PtAu$_2$Sn$_2$Sb$_2$ (space group C2/m) | DFT-r2SCAN | intraband plasma frequency: 5.52 eV | Fermi-surface rms average of v$_F$: 7.92 ×10⁵ m/s | product of resistivity and mean free path: 13.9 ×10⁻¹⁶ Ω m² | minimum plasma frequency: 4.36 eV | maximum Drude plasma frequency: 6.15 eV | ρ$_{0λ}$ along the best axis: 11.8 ×10⁻¹⁶ Ω m²